Within r2SCAN, BaIrAl (Pnma, #62) is found to have a CIELAB lightness of 78, a CIELAB a* (+ red, − green) of 0.00, a b* (CIELAB color) of 3 and a CIELAB chroma C* of 4.

Within r2SCAN, ScMg3Zn4 (I4/mmm, #139) is found to have a CIELAB lightness of 86, a CIELAB a* (+ red, − green) of 1, a b* (CIELAB color) of 5 and a CIELAB chroma C* of 5.

ZrNbSnC (P-3m1, #164) was studied in r2SCAN, where its CIELAB lightness equals 74, its CIELAB a* (+ red, − green) equals 1, its b* (CIELAB color) equals -1 and its CIELAB chroma C* equals 1.

SrMgRh (P-62m, #189) was studied in r2SCAN, where its CIELAB lightness equals 78, its CIELAB a* (+ red, − green) equals 2, its b* (CIELAB color) equals -2 and its CIELAB chroma C* equals 3.

CaY2Mg (P4mm, #99) was studied in r2SCAN, where its CIELAB lightness equals 80, its CIELAB a* (+ red, − green) equals -2, its b* (CIELAB color) equals 2 and its CIELAB chroma C* equals 3.

Within r2SCAN, CaY5Rh6 (Immm, #71) is found to have a CIELAB lightness of 73, a CIELAB a* (+ red, − green) of 5, a b* (CIELAB color) of 15 and a CIELAB chroma C* of 16.

Within r2SCAN, TaVNiPt (Pmmm, #47) is found to have a CIELAB lightness of 82, a CIELAB a* (+ red, − green) of 1, a b* (CIELAB color) of 7 and a CIELAB chroma C* of 7.

Ta2VGa2 (P4/mbm) was studied in r2SCAN, where its CIELAB lightness equals 76, its CIELAB a* (+ red, − green) equals 0.00, its b* (CIELAB color) equals 1 and its CIELAB chroma C* equals 1.

Within r2SCAN, NiRh6Pt (P4/mmm) is found to have a CIELAB lightness of 91, a CIELAB a* (+ red, − green) of -1, a b* (CIELAB color) of 4 and a CIELAB chroma C* of 4.

MnFe2Ru (I4/mmm, #139) was studied in r2SCAN, where its CIELAB lightness equals 83, its CIELAB a* (+ red, − green) equals -2, its b* (CIELAB color) equals -3 and its CIELAB chroma C* equals 3.

Within r2SCAN, LaPdCuGa (R3m, #160) is found to have a CIELAB lightness of 75, a CIELAB a* (+ red, − green) of 8, a b* (CIELAB color) of 5 and a CIELAB chroma C* of 9.

Within r2SCAN, MgZr2Ga2 (P4/mbm, #127) is found to have a CIELAB lightness of 78, a CIELAB a* (+ red, − green) of 4, a b* (CIELAB color) of 5 and a CIELAB chroma C* of 6.

Within r2SCAN, CaAsO3 (Cmcm) is found to have a CIELAB lightness of 68, a CIELAB a* (+ red, − green) of 0.00, a b* (CIELAB color) of 1 and a CIELAB chroma C* of 1.

L12 NbIr3 was studied in r2SCAN, where its CIELAB lightness equals 83, its CIELAB a* (+ red, − green) equals 1, its b* (CIELAB color) equals -2 and its CIELAB chroma C* equals 2.

Within r2SCAN, Zn6Ga2Al (P-1, #2) is found to have a CIELAB lightness of 93, a CIELAB a* (+ red, − green) of 0.00, a b* (CIELAB color) of -1 and a CIELAB chroma C* of 1.

ScAuZn2 (F-43m) was studied in r2SCAN, where its CIELAB lightness equals 75, its CIELAB a* (+ red, − green) equals 9, its b* (CIELAB color) equals 5 and its CIELAB chroma C* equals 10.

AgNiTe2 (R-3m, #166) was studied in r2SCAN, where its CIELAB lightness equals 77, its CIELAB a* (+ red, − green) equals 7, its b* (CIELAB color) equals 5 and its CIELAB chroma C* equals 8.

Rh3PtB2 (Pm) was studied in r2SCAN, where its CIELAB lightness equals 79, its CIELAB a* (+ red, − green) equals -1, its b* (CIELAB color) equals 8 and its CIELAB chroma C* equals 8.

Within r2SCAN, LaRuIrP2 (P4/nmm, #129) is found to have a CIELAB lightness of 71, a CIELAB a* (+ red, − green) of -2, a b* (CIELAB color) of -2 and a CIELAB chroma C* of 3.

Within r2SCAN, Heusler LiAg2Sn (Fm-3m, #225) is found to have a CIELAB lightness of 67, a CIELAB a* (+ red, − green) of -9, a b* (CIELAB color) of -17 and a CIELAB chroma C* of 19.

Ni4Ge3Si (Pm) was studied in r2SCAN, where its CIELAB lightness equals 79, its CIELAB a* (+ red, − green) equals -1, its b* (CIELAB color) equals 6 and its CIELAB chroma C* equals 6.

ThIrAl (P-62m, #189) was studied in r2SCAN, where its CIELAB lightness equals 76, its CIELAB a* (+ red, − green) equals 2, its b* (CIELAB color) equals 2 and its CIELAB chroma C* equals 3.

W3MoCr4 (P4/mmm) was studied in r2SCAN, where its CIELAB lightness equals 81, its CIELAB a* (+ red, − green) equals -1, its b* (CIELAB color) equals -1 and its CIELAB chroma C* equals 2.

Within r2SCAN, Lu3HgN (Pm-3m, #221) is found to have a CIELAB lightness of 76, a CIELAB a* (+ red, − green) of 1, a b* (CIELAB color) of -2 and a CIELAB chroma C* of 3.

Within r2SCAN+rVV10, NbNi2TeSe (Pnma, #62) is found to have a CIELAB lightness of 74, a CIELAB a* (+ red, − green) of 4, a b* (CIELAB color) of 0.00 and a CIELAB chroma C* of 4.

ScNb2Ru3 (P4/mmm, #123) was studied in r2SCAN, where its CIELAB lightness equals 79, its CIELAB a* (+ red, − green) equals 1, its b* (CIELAB color) equals -1 and its CIELAB chroma C* equals 1.

Within r2SCAN, Sr2Rh4ZnSb3 (P-4m2, #115) is found to have a CIELAB lightness of 78, a CIELAB a* (+ red, − green) of 1, a b* (CIELAB color) of 2 and a CIELAB chroma C* of 3.

Ag7Au (Fm-3m) was studied in r2SCAN, where its CIELAB lightness equals 98, its CIELAB a* (+ red, − green) equals -5, its b* (CIELAB color) equals 11 and its CIELAB chroma C* equals 12.

Within r2SCAN, Cs4KZn3F12 (Im-3m, #229) is found to have a CIELAB lightness of 27, a CIELAB a* (+ red, − green) of 2, a b* (CIELAB color) of -13 and a CIELAB chroma C* of 13.

Within r2SCAN, Mg6Ir (Cmcm, #63) is found to have a CIELAB lightness of 84, a CIELAB a* (+ red, − green) of 2, a b* (CIELAB color) of 0.00 and a CIELAB chroma C* of 3.

Within r2SCAN, LaPd2PtSi (I4mm, #107) is found to have a CIELAB lightness of 76, a CIELAB a* (+ red, − green) of 1, a b* (CIELAB color) of 3 and a CIELAB chroma C* of 3.

Within r2SCAN, Chevrel MgMo6S8 is found to have a CIELAB lightness of 72, a CIELAB a* (+ red, − green) of 3, a b* (CIELAB color) of 6 and a CIELAB chroma C* of 7.